Computed values

According to PET-OMat-S (machine-learned potential), Ag1 Er2 Pd1 (space group P4/mmm) has a ΔEf of -0.6 eV/atom.